DFT results

crystal & symmetry & theory & result \\
\hline
Cd₃Be₃S₂Se₄ & P3m1, trigonal & DFT-PBEsol & volume of the unit cell (12 atoms) 254.3 Å³ \\
BiP (bismuth phosphide) & C2/m, monoclinic & r2SCAN+rVV10 & volume of the unit cell 231.0 Å³; number of atoms in the cell 8 \\
Tm₄BeS₇ & P6₃, hexagonal & hybrid DFT (HSE06) & volume of the unit cell 547.9 Å³; number of formula units Z 2 \\
Sc2InN3 & P-3m1 & MACE-MPA-0 (machine-learned potential) & volume of the unit cell 144.3 Å³; number of atoms in the cell 12 \\